Calculations on trigonal TaTiAlO6 (P-31c) with r2SCAN yield a cohesive energy including spin-orbit coupling of 6.84 eV per atom.